tetragonal Cr2Nb8O7 (I4/mmm), double counting: following, bands: pbesol, kelvin: 600 by PBEsol+DMFT at 600 K, paramagnetic → band gap of the paramagnetic state from DMFT 0.0 eV, DMFT quasiparticle mass enhancement m*/mb 1.17, linear specific-heat coefficient γ (DMFT, per f.u.) 14.5 mJ/(mol K²), long-lived local magnetic moment (DMFT) 0.15 Bohr magnetons, equal-time local moment from DMFT 1.84 Bohr magnetons